## CuP in Cmcm
r²SCAN results
absorption cross section per particle volume (C_abs/V) for a small sphere immersed in water, 400 to 700 nm: 17 μm²/μm³
absorption cross section per particle volume (C_abs/V) for a small sphere immersed in water, 700 to 1350 nm: 13 μm²/μm³

## Sc8Te in P-62m
r²SCAN results
a-axis CTE at room temperature: 9.3 ×10⁻⁶ K⁻¹
coefficient of linear thermal expansion (CLTE) parallel to b at room temperature: 9.3 ×10⁻⁶ K⁻¹
αc(300 K): 15.7 ×10⁻⁶ K⁻¹